DFT results

formula; space group; system; theory; computed band gap [eV]; expt.
Rb2(N3)Br; I4/mmm, tetragonal; -; DD-RSH-CAM with spin-orbit coupling; 7.69; -
CsAgPo; P4/nmm; -; GGA-PBEsol; 0.30; -
Cs2ThI6; P-3m1; -; HSE; 3.86; -
LiAsCl6; R-3, rhombohedral; -; GGA-PBEsol; 1.20; -
B3 AlAs(110) surface; -; 6.1 Å slab; PW91; 0.39; bulk AlAs (zincblende, F-43m): band gap 2.15 eV (298 K)
SrBe(CO3)2; C2; -; HSE; 7.19; -
Cs2AgSbCl6 double perovskite; Fm-3m, cubic; biaxially strained by +2.4% in the (111) plane; HSE06@PBE; 2.26; -
Cs2LiYF6; Fm-3m, cubic; -; HSE; 9.65; -